Computed values

zinc-blende GaN (F-43m)
functional: CHGNet 0.3.0 (machine-learned potential)
unit cell volume (8 atoms): 93.31 Å³

O6 Pd2 Pt1 Re1 (Cmmm, #65)
functional: OFR2
cell volume V (Z = 2): 225.4 Å³